Simulation summary

## monoclinic potassium hexafluoroarsenate in C2/m
GGA-PBEsol results
conventional cell volume (16 atoms): 251.7 Å³

## orthorhombic lanthanum ferrite in Pnma
LDA results
cell volume V (Z = 4): 214.4 Å³

## hexagonal MgCo6P4 in P-6m2
r2SCAN+rVV10 results
volume of the unit cell: 121.4 Å³
number of formula units Z: 1

## rhombohedral ordered Hg0.5Zn0.5Te in R3m
PBE+D4 results
conventional cell volume (hexagonal axes): 384.0 Å³
number of atoms in the cell: 12

## WPd3 in I4/mmm
GGA-PBEsol results
unit-cell volume: 116.2 Å³
number of atoms in the cell: 8

## tetragonal Ba4LaIn2SnO10 in P4/mmm
r²SCAN results
volume of the unit cell: 301.5 Å³
number of atoms in the cell: 18

## orthorhombic LaYRhGe in Amm2
r²SCAN results
unit cell volume (8 atoms): 191.8 Å³

## scacchite (MnCl2) in R-3m
r2SCAN+rVV10 results
cell volume V (hexagonal axes): 202.4 Å³
number of atoms in the cell: 9

## orthorhombic KBeMnS3 in Cmcm
r²SCAN results
conventional cell volume (Z = 4): 488.4 Å³
volume per atom: 20.35 Å³

## hexagonal ZnMoN2 in P63mc
r²SCAN results
cell volume V (Z = 2): 84.00 Å³
volume per atom: 10.50 Å³

## tetragonal ordered CuIn0.5Al0.5S2 in I-4
r2SCAN+rVV10 results
volume of the unit cell (16 atoms): 312.3 Å³
volume per atom: 19.52 Å³

## C9H3BCl4F2N2 in P-1
r2SCAN+D3(BJ) results
cell volume: 571.9 Å³
number of formula units Z: 2

## monoclinic Zr6ScGa2C3 in C2/m
r²SCAN results
cell volume V: 418.3 Å³
number of formula units Z: 2
volume per atom: 17.43 Å³

## triclinic InGaAlBAsN3 in P1
r²SCAN results
volume of the conventional unit cell (8 atoms): 101.2 Å³

## cubic perovskite cesium lead bromide
GGA-PBEsol results
unit cell volume: 201.9 Å³
number of atoms in the cell: 5

## hexagonal Cs5KSb2 in P-6m2
SevenNet-0 (machine-learned potential) results
conventional cell volume: 436.0 Å³
number of formula units Z: 1